First-principles data

CuAl2-type Ta2Ni, under biaxial strain of +2% in the (100) plane, other dimensions fixed by SevenNet-l3i5 (machine-learned potential) => wavenumber of the lowest-lying optical phonon at the Brillouin zone centre (negative if imaginary) 76.32 cm⁻¹
SrAl2Se4 [Cccm, #66], substitutional N impurity at the Se site (N_{Se}), Wyckoff position 8l (0.24, 0.92, 0) by r2SCAN+rVV10 with HSE06 band edges => (+/0) CTL above the VBM 0.62 eV, (+/0) CTL below the CBM 3.47 eV, (0/−) CTL above the VBM 0.85 eV, (0/−) CTL below the CBM 3.25 eV